Rb2Np2PuTe6 [C2/m] | r2SCAN+rVV10 | calculated energy gap 0.0 eV
cubic TaCrPb₂O₆ [Fm-3m] | HSE06 | calculated energy gap 3.6 eV
MnAl3Sb3Se [R3m] | HSE06 | calculated energy gap 1.7 eV
V5W3 [Cmmm], on the lattice of Ta5W3 | r²SCAN | calculated energy gap 0.0 eV